Simulation summary

Compound  Symmetry  System  Functional  Remark  Result
Ti2CrRu  No. 123  -  DFT-r2SCAN  -  volume-normalised absorption cross-section of a small spherical particle in water over 400–700 nm 7.4 μm²/μm³; volume-normalised absorption cross-section of a small spherical particle in water over 700–1350 nm 5.2 μm²/μm³
Zr6GeBi2  No. 189  P-62m ordering, 42% unlike pairs  TM  doubtful: it includes the strain energy of another functional's geometry  enthalpy of formation -0.51 eV/atom
CsRhF4  No. 2  -  r2SCAN + spin-orbit coupling  -  r2SCAN band gap with spin-orbit coupling 2.20 eV
ordered Hf2In0.5Ga0.5P  No. 187  -  DFT-r2SCAN  -  shear elastic modulus 65.8 GPa; E-modulus 167 GPa; Poisson ratio 0.27; mass per unit volume 10.1 g/cc; B 120 GPa; A_U 0.48
ordered CdTe0.75S0.25  No. 31  F-on-S substitution, at the allowed chemical potentials that minimize its formation energy  r2SCAN+rVV10 with HSE06 band edges  -  formation energy in the +1 charge state with the Fermi level at the valence band maximum 0.08 eV; formation energy in the 0 charge state with the Fermi level at the valence band maximum 1.50 eV; formation energy in the -1 charge state with the Fermi level at the valence band maximum 2.52 eV
ordered In0.5Ga0.5P0.25As0.75  No. 156  pressure: 6 GPa  DFT-PBEsol  doubtful: the gap is so narrow that the bands may be crossed or inverted  theoretical minimum direct energy gap 0.070 eV
CaPtGa2Sn  No. 42  -  PET-OMat-S (machine-learned potential)  -  ω_max(Γ) of the simulation cell 207.0 cm⁻¹
Hf6Rh5Ir  No. 71  -  DFT-r2SCAN  -  D(E_F) 0.73 per eV per atom